| Crystal | Space group | System | Method | Remark | Result |
|---|---|---|---|---|---|
| ZrN(100)/ML MoSi2N4 contact | - | - | r²SCAN+rVV10 with HSE06 band edges | this method failed a lab check: a barrier's change between two contacts, against spectra | electron barrier -0.101 eV; hole barrier 2.478 eV |
| ordered ZnTe0.5Se0.5 | Cm | hydrogen interstitial | r²SCAN+rVV10 with HSE06 band edges | - | zero phonon line (electron capture at charge 0) 1.47 eV; relaxation energy (electron capture at charge 0) 0.90 eV; mean phonon energy (electron capture at charge 0) 55 meV; classical barrier to nonradiative capture (electron capture at charge 0) 0.09 eV |
| CsCuO | I4/mmm | - | HSE06 | - | elastic constant C33 44.26 GPa; elastic constant C44 5.18 GPa; Poisson's ratio (Hill average) 0.344; longitudinal speed of sound in a polycrystal 2.799 km/s; transverse speed of sound in a polycrystal 1.364 km/s; elastic Debye temperature 156.0 K |
| BaAu2Al2 | I4/mmm | - | r²SCAN | - | permittivity at 633 nm (ε1) -5.1; permittivity at 633 nm (ε2) 25 |